First-principles data

## cubic BiPb in Fm$\bar{3}$m, no. 225
WC results
unit cell volume: 263.1 Å³
number of atoms in the cell: 8

## orthorhombic CoAg$_{4}$ in Ibam, no. 72
DFT (PBEsol) results
volume of the conventional unit cell: 316.9 Å³
number of formula units Z: 4

## orthorhombic Pd$_{3}$Th$_{2}$Ge$_{4}$ in Cmcm, no. 63
DFT (r2SCAN) results
unit cell volume: 705.6 Å³
number of atoms in the cell: 36
volume per atom: 19.60 Å³

## triclinic MoO$_{3}$H$_{3}$ in P$\bar{1}$, no. 2
DFT (PBE) results
volume of the conventional unit cell: 117.3 Å³
number of formula units Z: 2
volume per atom: 8.380 Å³

## WMo2TiSe8 in P-6m2
PBE+D3(BJ) results
cell volume V (Z = 1): 240.0 Å³

## orthorhombic SnP$_{2}$ in Cmmm, no. 65
DFT (r2SCAN) results
cell volume: 141.5 Å³
number of formula units Z: 2

## tetragonal MnNaAs in P4/nmm, no. 129
DFT (r2SCAN) results
cell volume: 123.0 Å³
number of atoms in the cell: 6

## Zn4Bi3Sb in P-6m2
MACE-MPA-0 (machine-learned potential) results
unit cell volume: 197.5 Å³
number of formula units Z: 1